First-principles data

Crystal  Symmetry  Theory  Result
Fe₂PuCl₈  C2/m  r2SCAN+U+rVV10  energy offset ΔE to the next same-spin valence band 0.00 eV
Am(NO3)(SO4)·3H2O  P21/m  r2SCAN+rVV10  energy offset ΔE to the next same-spin valence band 0.00 eV; E_VBM − E_VBM(opposite spin) 1.87 eV